First-principles data

With r2SCAN, we obtain for ScPd6Cu (space group #225) a states at the Fermi level per eV per atom of its element (Sc 3d) of 0.27, a states at the Fermi level per eV per atom of its element (Pd 4d) of 0.80 and a states at the Fermi level per eV per atom of its element (Cu 3d) of 0.33. Calculations on Nd2Fe2Si2C (space group #12) with r2SCAN yield a states at the Fermi level per eV per atom of its element (Nd 5d) of 0.31, a states at the Fermi level per eV per atom of its element (Fe 3d) of 0.47, a states at the Fermi level per eV per atom of its element (Si 3p) of 0.13 and a states at the Fermi level per eV per atom of its element (C 2p) of 0.058. With r2SCAN, we obtain for Ti2FeNiIr2Al2 (space group #115) a states at the Fermi level per eV per atom of its element (Ti 3d) of 0.40, a states at the Fermi level per eV per atom of its element (Fe 3d) of 0.58, a states at the Fermi level per eV per atom of its element (Ni 3d) of 0.71, a states at the Fermi level per eV per atom of its element (Ir 5d) of 0.28 and a states at the Fermi level per eV per atom of its element (Al 3p) of 0.19. With r2SCAN, we obtain for FeNi6Pt2 (space group #12) a states at the Fermi level per eV per atom of its element (Fe 3d) of 0.30, a states at the Fermi level per eV per atom of its element (Ni 3d) of 0.93 and a states at the Fermi level per eV per atom of its element (Pt 5d) of 0.56. Calculations on CaIrGa4 (space group Pmma) with r2SCAN yield a states at the Fermi level per eV per atom of its element (Ca 3d) of 0.16, a states at the Fermi level per eV per atom of its element (Ir 5d) of 0.22, a states at the Fermi level per eV per atom of its element (Ga 4s) of 0.022 and a states at the Fermi level per eV per atom of its element (Ga 4p) of 0.19. Calculations on La3Pd2B2N3 (space group I4/mmm) with r2SCAN yield a states at the Fermi level per eV per atom of its element (La 5d) of 0.53, a states at the Fermi level per eV per atom of its element (La 4f) of 0.078, a states at the Fermi level per eV per atom of its element (Pd 4d) of 0.23, a states at the Fermi level per eV per atom of its element (B 2p) of 0.39 and a states at the Fermi level per eV per atom of its element (N 2p) of 0.11. With r2SCAN, we obtain for Sc6PtSn2 (space group #189) a states at the Fermi level per eV per atom of its element (Sc 3d) of 0.86, a states at the Fermi level per eV per atom of its element (Pt 5d) of 0.15, a states at the Fermi level per eV per atom of its element (Sn 5s) of 0.007 and a states at the Fermi level per eV per atom of its element (Sn 5p) of 0.28. Calculations on SrCu3Ru4O12 (space group #204) with r2SCAN yield a states at the Fermi level per eV per atom of its element (Sr 4d) of 0.042, a states at the Fermi level per eV per atom of its element (Cu 3d) of 0.075, a states at the Fermi level per eV per atom of its element (Ru 4d) of 1.01 and a states at the Fermi level per eV per atom of its element (O 2p) of 0.14. With r2SCAN, we obtain for NbRh2Pd (space group #123) a states at the Fermi level per eV per atom of its element (Nb 4d) of 0.27, a states at the Fermi level per eV per atom of its element (Rh 4d) of 1.10 and a states at the Fermi level per eV per atom of its element (Pd 4d) of 0.72. Calculations on Pt3Cu2Au (space group P-3m1) with r2SCAN yield a states at the Fermi level per eV per atom of its element (Pt 5d) of 0.57, a states at the Fermi level per eV per atom of its element (Cu 3d) of 0.15 and a states at the Fermi level per eV per atom of its element (Au 5d) of 0.074. Calculations on PaUSbN2 (space group #107) with r2SCAN yield a states at the Fermi level per eV per atom of its element (N 2p) of 0.007. Calculations on Ca2Ni4Ga3Sn (space group #115) with r2SCAN yield a states at the Fermi level per eV per atom of its element (Ca 3d) of 0.31, a states at the Fermi level per eV per atom of its element (Ni 3d) of 0.61, a states at the Fermi level per eV per atom of its element (Ga 4s) of 0.062, a states at the Fermi level per eV per atom of its element (Ga 4p) of 0.40, a states at the Fermi level per eV per atom of its element (Sn 5s) of 0.032 and a states at the Fermi level per eV per atom of its element (Sn 5p) of 0.46. Calculations on Fe5Zn3 (space group #65) with r2SCAN yield a states at the Fermi level per eV per atom of its element (Fe 3d) of 0.57 and a states at the Fermi level per eV per atom of its element (Zn 3d) of 0.011. With r2SCAN, we obtain for Ti6NiRh5 (space group #71) a states at the Fermi level per eV per atom of its element (Ti 3d) of 1.43, a states at the Fermi level per eV per atom of its element (Ni 3d) of 0.77 and a states at the Fermi level per eV per atom of its element (Rh 4d) of 0.47. Calculations on Mg3Pd4Si (space group #139) with r2SCAN yield a states at the Fermi level per eV per atom of its element (Pd 4d) of 0.25 and a states at the Fermi level per eV per atom of its element (Si 3p) of 0.62. With r2SCAN, we obtain for V2MoRu3 (space group #123) a states at the Fermi level per eV per atom of its element (V 3d) of 1.32, a states at the Fermi level per eV per atom of its element (Mo 4d) of 0.59 and a states at the Fermi level per eV per atom of its element (Ru 4d) of 0.55. With r2SCAN, we obtain for VIr (space group #63) a states at the Fermi level per eV per atom of its element (V 3d) of 0.50 and a states at the Fermi level per eV per atom of its element (Ir 5d) of 0.15. Calculations on Sc4PtAu3 (space group #25) with r2SCAN yield a states at the Fermi level per eV per atom of its element (Sc 3d) of 0.99, a states at the Fermi level per eV per atom of its element (Pt 5d) of 0.10 and a states at the Fermi level per eV per atom of its element (Au 5d) of 0.047. With r2SCAN, we obtain for Ba3Pd2 (space group #148) a states at the Fermi level per eV per atom of its element (Ba 5d) of 0.64 and a states at the Fermi level per eV per atom of its element (Pd 4d) of 0.082. With r2SCAN, we obtain for Zr2CoNi9 (space group #123) a states at the Fermi level per eV per atom of its element (Zr 4d) of 0.19, a states at the Fermi level per eV per atom of its element (Co 3d) of 2.09 and a states at the Fermi level per eV per atom of its element (Ni 3d) of 0.65. With r2SCAN, we obtain for Pt7In (space group #225) a states at the Fermi level per eV per atom of its element (Pt 5d) of 1.30, a states at the Fermi level per eV per atom of its element (In 5s) of 0.14 and a states at the Fermi level per eV per atom of its element (In 5p) of 0.096. Calculations on YZrNbN3 (space group #11) with r2SCAN yield a states at the Fermi level per eV per atom of its element (Y 4d) of 0.14, a states at the Fermi level per eV per atom of its element (Zr 4d) of 0.34, a states at the Fermi level per eV per atom of its element (Nb 4d) of 0.84 and a states at the Fermi level per eV per atom of its element (N 2p) of 0.13. With r2SCAN, we obtain for Sc2Pd5Au (space group Pbam) a states at the Fermi level per eV per atom of its element (Sc 3d) of 0.31, a states at the Fermi level per eV per atom of its element (Pd 4d) of 0.050 and a states at the Fermi level per eV per atom of its element (Au 5d) of 0.017. Calculations on TiNbFe2 (space group #123) with r2SCAN yield a states at the Fermi level per eV per atom of its element (Ti 3d) of 0.39, a states at the Fermi level per eV per atom of its element (Nb 4d) of 0.66 and a states at the Fermi level per eV per atom of its element (Fe 3d) of 0.88. With r2SCAN, we obtain for Y3Co2In (space group #123) a states at the Fermi level per eV per atom of its element (Y 4d) of 0.44, a states at the Fermi level per eV per atom of its element (Co 3d) of 0.22, a states at the Fermi level per eV per atom of its element (In 5s) of 0.018 and a states at the Fermi level per eV per atom of its element (In 5p) of 0.35. With r²SCAN+rVV10, we obtain for CsRbTlBi (space group #44) a states at the Fermi level per eV per atom of its element (Tl 6s) of 0.025, a states at the Fermi level per eV per atom of its element (Tl 6p) of 0.31, a states at the Fermi level per eV per atom of its element (Bi 6s) of 0.006 and a states at the Fermi level per eV per atom of its element (Bi 6p) of 0.14. With r2SCAN, we obtain for CaMg5Au6 (space group P2/m) a states at the Fermi level per eV per atom of its element (Ca 3d) of 0.39 and a states at the Fermi level per eV per atom of its element (Au 5d) of 0.044. With r2SCAN, we obtain for Y2Ni5C3 (space group #127) a states at the Fermi level per eV per atom of its element (Y 4d) of 0.21, a states at the Fermi level per eV per atom of its element (Ni 3d) of 0.33 and a states at the Fermi level per eV per atom of its element (C 2p) of 0.16. With r2SCAN, we obtain for V2Fe3Ru3 (space group #160) a states at the Fermi level per eV per atom of its element (V 3d) of 0.30, a states at the Fermi level per eV per atom of its element (Fe 3d) of 0.16 and a states at the Fermi level per eV per atom of its element (Ru 4d) of 0.12. Calculations on MgFe6Sn6 (space group P6/mmm) with r2SCAN yield a states at the Fermi level per eV per atom of its element (Fe 3d) of 0.30, a states at the Fermi level per eV per atom of its element (Sn 5s) of 0.026 and a states at the Fermi level per eV per atom of its element (Sn 5p) of 0.11. Calculations on LaMgB12 (space group #123) with r2SCAN yield a states at the Fermi level per eV per atom of its element (La 5d) of 0.39, a states at the Fermi level per eV per atom of its element (La 4f) of 0.10 and a states at the Fermi level per eV per atom of its element (B 2p) of 0.045. With r2SCAN, we obtain for Zr5TiZn4 (space group #123) a states at the Fermi level per eV per atom of its element (Zr 4d) of 0.68, a states at the Fermi level per eV per atom of its element (Ti 3d) of 0.86 and a states at the Fermi level per eV per atom of its element (Zn 3d) of 0.010.